C7H5N (Pc) / r²SCAN+rVV10 shifted to the HSE06 gap / threshold energy for direct absorption of 1 per micrometer: 4.59 eV / calculated energy difference ΔE (absorption onset minus band gap): 0.14 eV / threshold energy for direct absorption of 10 per micrometer: 4.71 eV / α$_{direct}$ at λ = 589 nm: 0.00 per μm / ideal PCE at 0.5 μm absorber thickness (direct transitions only): 0.0 %
Ti$_{3}$NbMo (C2/m, no. 12) / DFT-r2SCAN / plasma frequency: 3.57 eV / rms electron group velocity at E$_{F}$: 2.68 ×10⁵ m/s / product of resistivity and mean free path: 11.1 ×10⁻¹⁶ Ω m² / smallest intraband plasma frequency: 2.43 eV / maximum Drude plasma frequency: 4.62 eV / figure of merit ρλ along the optimal transport axis: 6.94 ×10⁻¹⁶ Ω m²
Rb3AuSi4 (Pmmn) / DFT-r2SCAN / 1D u$_{rms}$(Rb) at 298 K: 0.191 Å / 1D u$_{rms}$(Au) at 298 K: 0.129 Å / 1D u$_{rms}$(Si) at 298 K: 0.138 Å
ordered Mg$_{0.5}$Zn$_{0.5}$Se$_{0.5}$S$_{0.5}$ (P3m1, no. 156), aluminum atom occupying a zinc lattice site, under the most favorable growth conditions for the defect / r²SCAN with HSE06 band edges / E$_{form}$ at the VBM (q = +1): -2.08 eV / E$_{form}$ at the VBM (q = 0): 0.73 eV
CdV$_{2}$(P$_{2}$O$_{7}$)$_{2}$ (P$\bar{1}$, no. 2), calculated at 300 K / r²SCAN+U / 50% thermal conductivity accumulation frequency: 102 cm⁻¹ / 90% thermal conductivity accumulation frequency: 360 cm⁻¹
TiNbS (P4/nmm, no. 129) / DFT-r2SCAN / r.m.s. velocity on the Fermi surface: 4.26 10⁵ m/s / Drude plasma frequency for E ∥ a: 4.75 eV / ħω_p,b: 4.75 eV / c-axis plasma energy ħω_p: 1.74 eV
copper(I) tetrabromoaluminate (CuAlBr$_{4}$) (P$\bar{4}$2c, no. 112), thulium atom occupying a copper lattice site / r²SCAN+rVV10 with HSE06 band edges (remark: 4f levels left out) / (+2/+1) charge transition level above the VBM: 1.67 eV / (+2/+1) charge transition level below the CBM: 2.31 eV / (+1/0) charge transition level above the VBM: 1.91 eV / (+1/0) charge transition level below the CBM: 2.08 eV / (0/−2) charge transition level above the VBM: 3.62 eV / (0/−2) charge transition level below the CBM: 0.36 eV
K$_{2}$Cd(TeO$_{3}$)$_{2}$ (R$\bar{3}$m, no. 166) / r²SCAN shifted to the HSE06 gap / static refractive index n(0): 1.84 / ε$_{inf}$: 3.40 / index of refraction at 589 nm: 1.89 / Δn (long-wavelength limit): 0.158 / birefringence at 589 nm: 0.178 / Abbe number (ν$_{d}$): 28
Li$_{2}$TeI$_{6}$ (R$\bar{3}$, no. 148), free-standing 2D crystal, layer count 1 / r²SCAN+rVV10+SOC / cleaving energy: 0.21 J/m^2
ordered Mo$_{0.5}$W$_{0.5}$Ge$_{2}$ (Cmmm, no. 65) / DFT-PBEsol / wavenumber of the lowest-lying optical phonon at the Brillouin zone centre (negative if imaginary): 124.4 cm⁻¹
amorphous niobium titanium tantalum oxide (Ti/(Nb+Ti+Ta) = 0.35, Ta/(Nb+Ti+Ta) = 0.3) / r²SCAN+rVV10 (remark: a learned potential made the glass) / density: 5.28 g/cm3
Cs$_{2}$Te$_{3}$ (Cmc2$_{1}$, no. 36), fluorine atom occupying a tellurium lattice site, 8b (0.25, 0.33, 0.85) / r²SCAN+rVV10 with HSE06 band edges / PL FWHM (300 K, electron capture, initial charge +1): 0.27 eV
cobalt distannide (CoSn$_{2}$) (I4/mcm, no. 140), (101) face, 10.2-Å-thick slab / vdW-DF-C09 / E$_{vac}$ − E$_{F}$: 4.23 eV
Gd$_{3}$Ni$_{8}$Sn$_{4}$ (P6$_{3}$mc, no. 186) / DFT-r2SCAN / local magnetic moment on Gd: 7.14 μ_B
VCrAlC (P$\bar{3}$m1, no. 164) / DFT-r2SCAN / maximum spin moment within an atomic sphere: 1.33 μ_B
ordered MgTe$_{0.5}$Se$_{0.5}$ (R3m, no. 160) / DFT-HSE06 / calculated band gap: 2.63 eV
NbPtSe4 (Cm) / r²SCAN+rVV10 / mean ε2 over 800–2500 nm (interband only, no Drude term): 15
Pm-3m ScAl3(100) on Pnma NiGe(001) / r²SCAN+rVV10 / work of separation: 2.54 J/m^2 / shortest distance across the interface: 2.42 Å / contact potential across the interface: -0.909 eV
Ag$_{3}$In(PO$_{4}$)$_{2}$ (C2/m, no. 12) / r²SCAN+rVV10 / volume: 12.4 A^3/atom
Ba$_{2}$MnO$_{3}$ (C2/c, no. 15), sulfur atom occupying an oxygen lattice site (site 2 of 4), substitution level 1/12 / DFT-HSE06 (remark: not the ground state) / lattice parameter a: 6.106 Å / cell length b: 11.68 Å / length of lattice vector c: 12.80 Å / average distance from the impurity site to its closest neighbour: 2.398 Å / ΔV/V (per-atom volumes): 5.453 %
YIn$_{3}$N$_{4}$ (Cm, no. 8) / DFT-r2SCAN / ΔE$_{f}$: -0.48 eV/atom
LiTa3O8 (C2/c) / DFT-HSE06 / calculated band gap: 5.01 eV
Hf$_{2}$RuAu (Fm$\bar{3}$m, no. 225) / optB88-vdW / wavenumber of the lowest-lying optical phonon at the Brillouin zone centre (negative if imaginary): 63.80 cm⁻¹
Ga3AlSb4 (P-43m) / DFT-r2SCAN / slope of the CB edge energy vs. temperature at T = 300 K in a fixed cell: -0.14 meV/K / zero-point shift ΔE$_{CBM}$ excluding lattice expansion: -13 meV / fixed-lattice ΔE$_{CBM}$(300 K): -48 meV